Simulation summary

With r2SCAN, we obtain for ZnCsSb (#129) a total magnetic moment of 0.00 μB per formula unit.
Calculations on OsLi2Cl6 (#148) with r2SCAN+rVV10 (remark: another spin order may be lower) yield a magnetic moment of 2.00 μB per formula unit.
With r2SCAN, we obtain for KBaSi4 (C2221) a magnetic moment per formula unit of 0.00 μB.
Calculations on YFe3Co2 (P6/mmm) with r2SCAN yield a magnetic moment of 10.83 μB per formula unit.
With r2SCAN+rVV10, we obtain for Zn5Te4Se (#156) a total magnetic moment of 0.00 μB/formula unit.
Calculations on ReBr5 (P-1) with r2SCAN+rVV10 yield a total magnetic moment of 2.00 μB per formula unit.
Calculations on Bi2PoTe2 (#166) with r2SCAN+rVV10 yield a net magnetic moment of 0.00 μB per formula unit.
With r2SCAN, we obtain for ThFeCH (#131) a total spin moment of 0.00 μB/formula unit.
Calculations on MnScBa3O6 (#15) with r2SCAN (remark: another spin order may be lower) yield a magnetic moment of 4.00 μB/formula unit.
With r2SCAN, we obtain for ReScB4 (#55) a net magnetic moment of 0.00 μB/formula unit.
With r2SCAN, we obtain for Ca4Al6O13 (I-43m) a magnetic moment per formula unit of 0.00 μB.
With r2SCAN, we obtain for CuCoFeGe2 (#51) a total spin moment of 0.00 μB per formula unit.
Calculations on Mn2ThSi2 (#139) with PBEsol (remark: not the ground state) yield a net moment of 3.46 μB per formula unit.
Calculations on Zn2CuSr2 (#12) with r2SCAN+rVV10 yield a magnetic moment of 0.00 μB per formula unit.
With PBE, we obtain for SnTi (#164) (remark: another spin order may be lower) a net moment of 1.04 μB per formula unit.
With r2SCAN, we obtain for Pt6FeV3 (#11) a total magnetic moment per formula unit of 0.34 μB.
Calculations on FeNiB2 (Imma) with LDA (remark: another spin order may be lower) yield a total magnetic moment of 0.70 μB per formula unit.
With r2SCAN, we obtain for BiLuBa2O6 (#148) a magnetic moment of 0.00 μB/formula unit.
Calculations on BaAgInTe2 (R3m) with r2SCAN yield a net magnetic moment per formula unit of 0.00 μB.
With r2SCAN+U, we obtain for Ti2NaO4 (#11) (remark: the magnetic order is undecided) a net magnetic moment of 1.00 μB/formula unit.
With r2SCAN, we obtain for Li2TaO3 (C2) a net magnetic moment of 0.00 μB/formula unit.
Calculations on FeCrC2 (#187) with PBE (remark: another spin order may be lower) yield a total magnetic moment of 2.08 μB per formula unit.
With r2SCAN+U, we obtain for Ge2V2O7 (#15) a magnetic moment per formula unit of 0.00 μB.
Calculations on Ir2Ba4O9 (#150) with r2SCAN (remark: the magnetic order is undecided) yield a net magnetic moment of 0.00 μB/formula unit.
Calculations on VAgRbO3 (#63) with r2SCAN (remark: another spin order may be lower) yield a total magnetic moment of 1.00 μB/formula unit.
With r2SCAN, we obtain for Fe3Ge (Fm-3m) a net magnetic moment per formula unit of 7.18 μB.
Calculations on ThAu2Al2 (P4/nmm) with r2SCAN yield a total spin moment of 0.00 μB/formula unit.
With r2SCAN+rVV10, we obtain for iron germanium sulfide (#111) a total magnetic moment of 0.00 μB per formula unit.
With r2SCAN, we obtain for PuSrK2O4 (#10) a total magnetic moment of 0.00 μB/formula unit.
Calculations on Pt2CoRh (#166) with PBEsol (remark: another spin order may be lower) yield a net moment per formula unit of 2.20 μB.
Calculations on Pd5Co3 (#10) with vdW-DF2 (remark: not the ground state) yield a magnetic moment of 0.00 μB per formula unit.
With optB88-vdW, we obtain for shandite Sn2Co3S2 a total spin moment per formula unit of 1.00 μB.